Crystal, Symmetry, Method, Remark, Result
akimotoite (magnesium metasilicate), -, MACE-MPA-0 (machine-learned potential), -, conventional cell volume (hexagonal axes) 271.3 Å³; number of atoms in the cell 30
RuIrNiAl₃, P3m1, PET-OMat-S (machine-learned potential), -, unit cell volume 78.74 Å³; number of formula units Z 1; volume per atom 13.12 Å³
Zr6CB5, P4/mmm, r2SCAN+rVV10, -, unit cell volume 173.1 Å³; number of atoms in the cell 12
CrTe₂I, C2/m, MACE-MPA-0+D3(BJ) (machine-learned potential), doubtful: it relaxed to a cell whose proportions differ from the given one's by over 8%, unit cell volume 475.5 Å³; number of atoms in the cell 16; volume per atom 29.72 Å³
VRu2Ni, P4/mmm, HSE06 hybrid DFT, -, unit-cell volume 49.49 Å³; number of atoms in the cell 4
LiNbO3, P4mm, DFT (PBE), -, unit cell volume (Z = 1) 64.33 Å³
In2GaAlSb4, R3m, r2SCAN+SOC, -, volume of the conventional unit cell (hexagonal axes) 771.2 Å³; number of formula units Z 3
MgZnO₂, Pmn2₁, MACE-MPA-0 (machine-learned potential), -, unit cell volume 196.5 Å³; number of formula units Z 4